formula & space group & method & remark & result \\
\hline
V2WRh & P4/mmm, No. 123 & PBEsol & - & conventional cell volume (4 atoms) 55.13 Å³; volume per atom 13.78 Å³ \\
Hg2Mg3S4Se & R3m & PBEsol & - & unit cell volume (hexagonal axes) 731.7 Å³; number of atoms in the cell 30 \\
B3AlSb4 & Amm2, No. 38 & PET-OMAD-S (machine-learned potential) & - & unit cell volume 328.3 Å³; number of formula units Z 2; volume per atom 20.52 Å³ \\
CaAl2Si2-type BaMg2As2 & - & PBEsol & - & unit cell volume (Z = 1) 132.1 Å³ \\
NbTi5C3N3 & P4mm, No. 99 & GFN1-xTB (tight binding) & - & conventional cell volume (Z = 1) 108.1 Å³ \\
Na3Sr2YW4Re2O24 & I-4, No. 82 & HSE06 & - & unit cell volume (Z = 2) 1001 Å³ \\
LiTlC & F-43m & PBEsol & - & unit cell volume 167.8 Å³; number of atoms in the cell 12 \\
Hf2GeSiO8 & I-4, No. 82 & PBE & - & unit cell volume (24 atoms) 245.2 Å³ \\
In2Ge2O7 & Fd-3m & HSE06 & - & cell volume 919.5 Å³; number of formula units Z 8 \\
Ir2RhAl8 & Immm & PET-OMat-S (machine-learned potential) & - & volume of the unit cell 334.1 Å³; number of atoms in the cell 22 \\
CrB-type ScSi & Cmcm & r2SCAN & - & unit cell volume (Z = 4) 144.6 Å³ \\
Co3PtSi4 & R3, No. 146 & PBE & - & unit cell volume (hexagonal axes) 283.9 Å³; number of atoms in the cell 24; volume per atom 11.83 Å³ \\
Ag2Au6GeSb & C2, No. 5 & r2SCAN & - & unit cell volume (Z = 2) 367.4 Å³ \\
Pb2HfTiO6 & Fm-3m, No. 225 & SevenNet-0 (machine-learned potential) & - & unit cell volume 536.2 Å³; number of atoms in the cell 40 \\
Sr4Cu2O7 & P2_1/c, No. 14 & r2SCAN+U+rVV10 & - & cell volume V (26 atoms) 355.9 Å³ \\
CdSb2Po2Br4 & P3m1, No. 156 & HSE06+D3 & - & cell volume V 278.2 Å³; number of formula units Z 1 \\
RbFeO2 (rubidium ferrite) & P2_12_12_1, No. 19 & r2SCAN+U & - & unit cell volume (Z = 4) 269.9 Å³ \\
NaSbCrO4 & P4_322, No. 95 & PBE+U & - & unit cell volume 357.8 Å³; number of atoms in the cell 28 \\
Ba2NbPbO6 & P4/mmm, No. 123 & PBEsol & - & unit cell volume 153.0 Å³; number of atoms in the cell 10 \\
Sn7Se5Te2 & R-3m, No. 166 & MACE-MPA-0 (machine-learned potential) & - & volume of the conventional unit cell (hexagonal axes, 42 atoms) 1217 Å³; volume per atom 28.98 Å³ \\
Ba2RhTaO6 & Fm-3m, No. 225 & r2SCAN & - & cell volume V 531.6 Å³; number of atoms in the cell 40 \\
BeAg2PbSe4 & I-4, No. 82 & SCAN+rVV10 & - & cell volume V 395.9 Å³; number of formula units Z 2 \\
Cd5OSe4 & I4/mmm, No. 139 & MACE-MPA-0 (machine-learned potential) & - & volume of the unit cell 439.5 Å³; number of formula units Z 2; volume per atom 21.98 Å³ \\
InAlN2 & Pna2_1, No. 33 & r2SCANh & - & unit-cell volume 201.9 Å³; number of formula units Z 4 \\
Pb5S4Se & I4/m, No. 87 & r2SCAN & - & volume of the unit cell 544.5 Å³; number of formula units Z 2 \\
PbGe2 & Imm2, No. 44 & MACE-MPA-0 (machine-learned potential) & - & unit cell volume (12 atoms) 348.3 Å³; volume per atom 29.03 Å³ \\
TiW2Cu & P4mm, No. 99 & EAM (force field) & doubtful: it relaxed to a cell whose proportions differ from the given one's by over 8% & unit-cell volume 62.15 Å³; number of atoms in the cell 4 \\
Pb2Sn2HgS5 & Cm & PET-OMAD-S (machine-learned potential) & - & cell volume V (20 atoms) 488.8 Å³ \\
Mo2CoS4 & C2/m, No. 12 & PBE & - & cell volume V (14 atoms) 213.2 Å³; volume per atom 15.23 Å³ \\
YMg14Zr & P-6m2 & r2SCAN & - & volume of the unit cell (Z = 1) 374.4 Å³ \\
α-nitrate of potash & - & LDA & - & conventional cell volume (20 atoms) 279.2 Å³ \\
La2AsBi & P4/mmm, No. 123 & PBEsol & - & unit cell volume 127.7 Å³; number of formula units Z 1; volume per atom 31.93 Å³ \\